Computed values

- RbTaNb2O8 (space group P2/c): r2SCAN+rVV10 unit-cell volume 337.7 Å³, number of formula units Z 2
- Sn3GeS4 (space group Cm): rev-vdW-DF2 volume of the conventional unit cell 391.7 Å³, number of formula units Z 2
- Rb2CaCdF6 (space group P4/mbm): r2SCAN meta-GGA unit cell volume (20 atoms) 346.2 Å³, volume per atom 17.31 Å³
- LiCa4B3N6 (space group Im-3m): r2SCAN meta-GGA unit cell volume (28 atoms) 355.6 Å³
- HfGeSiO6 (space group P2): r2SCAN meta-GGA volume of the conventional unit cell (9 atoms) 161.2 Å³
- rhombohedral perovskite potassium niobium oxide: revPBE cell volume V (hexagonal axes) 208.5 Å³, number of atoms in the cell 15
- AgH4WNTe4 (space group I-4): r2SCAN+D3(BJ) volume of the unit cell 475.6 Å³, number of atoms in the cell 22, volume per atom 21.62 Å³
- Cs2MgSn3Se8 (space group P212121): rev-vdW-DF2 unit cell volume 1865 Å³, number of formula units Z 4
- YScAs2O8 (space group I-4m2): MACE-MPA-0 (machine-learned potential) unit cell volume 310.4 Å³, number of formula units Z 2, volume per atom 12.93 Å³
- titanium monoselenide (space group P-6m2): r2SCAN meta-GGA conventional cell volume 34.20 Å³, number of formula units Z 1
- Ba4FeCuO6 (space group C2/m): PET-OMat-S (machine-learned potential) unit cell volume (Z = 2) 436.1 Å³, volume per atom 18.17 Å³
- Ga2Al2N3As (space group P3m1): GGA-PBE conventional cell volume (Z = 1) 108.7 Å³